When Nb2C (Pnma) is calculated with revTPSS, the unit cell volume is 166.9 Å³ and the number of formula units Z is 4.
When C36H30N4 (P-1) is calculated with rVV10, the unit cell volume (70 atoms) is 667.1 Å³ and the volume per atom is 9.530 Å³.
When metallic silver (Ag) (Fm-3m) is calculated with PET-OMat-S (machine-learned potential), the unit cell volume is 71.45 Å³, the number of atoms in the cell is 4 and the volume per atom is 17.86 Å³.
We ran CHGNet 0.3.0 (machine-learned potential) on B2 AlIr (Pm-3m) and found that its unit cell volume is 27.45 Å³ and its number of formula units Z is 1.
When RbAu₃S₂ (P6₃/mmc) is calculated with r²SCAN+rVV10, the unit cell volume (Z = 2) is 384.6 Å³.
We ran r²SCAN on Mg7Ni2Cu2 (C2/m) and found that its unit cell volume is 363.9 Å³, its number of atoms in the cell is 22 and its volume per atom is 16.54 Å³.
We ran rev-vdW-DF2 on Mo2SSe2Te (Pm) and found that its unit cell volume is 252.0 Å³ and its number of atoms in the cell is 12.
We ran r²SCAN+rVV10 on CaLa₂Te₄ (I-42d) and found that its unit cell volume is 896.8 Å³, its number of atoms in the cell is 28 and its volume per atom is 32.03 Å³.
We ran r²SCAN+rVV10 on La₄BiAs₃ (Pmmm) and found that its unit cell volume is 249.1 Å³, its number of atoms in the cell is 8 and its volume per atom is 31.14 Å³.
We ran GGA-PBE on LiCuBi₂O₆ (R32) and found that its unit cell volume (hexagonal axes) is 392.2 Å³ and its number of formula units Z is 3.
We ran r²SCANh on lutetium orthotantalate (LuTaO₄) (I4₁md) and found that its unit cell volume is 305.0 Å³ and its number of formula units Z is 4.
We ran GGA-PBEsol on RuPtAl₂ (P4/mmm) and found that its unit cell volume (Z = 1) is 54.11 Å³.
When V4W5Mo4 (C2/m) is calculated with r²SCAN, the unit cell volume (Z = 2) is 390.3 Å³.
When MoSiC₂ (R3m) is calculated with r²SCAN, the unit cell volume (hexagonal axes, Z = 3) is 139.3 Å³ and the volume per atom is 11.61 Å³.
We ran PET-OMat-S (machine-learned potential) on geikielite (magnesium titanium trioxide) and found that its unit cell volume (hexagonal axes) is 316.5 Å³ and its number of formula units Z is 6.
We ran r²SCAN on HfMo₃O₆ (P-1) and found that its unit cell volume (40 atoms) is 468.0 Å³.